Calculated properties

According to PBEsol+DMFT, CrLi8 (I4/mmm) (on the lattice of CrAu8) has a largest long-lived d-shell local moment in the paramagnetic state of 4.710 μ_B and a largest instantaneous d-electron local moment of 4.742 μ_B.
At the PBEsol+DMFT level, ScTiZn4Al2 (P4/mmm) shows a largest long-lived d-shell local moment in the paramagnetic state of 0.546 μ_B, a largest instantaneous d-electron local moment of 1.803 μ_B and a quasiparticle mass renormalisation of 1.266.
At the PBEsol+DMFT level, Mg2Ni3Si (R-3m) (-1% uniaxial strain along [0001]) shows a largest long-lived d-shell local moment in the paramagnetic state of 0.037 μ_B, a largest instantaneous d-electron local moment of 0.924 μ_B and a quasiparticle mass renormalisation of 1.208.
At the PBEsol+DMFT level, Ni substituting for Sn in Cd2SnO4 (Pbam) (1 in 4) shows a largest long-lived d-shell local moment in the paramagnetic state of 0.024 μ_B and a largest instantaneous d-electron local moment of 1.189 μ_B.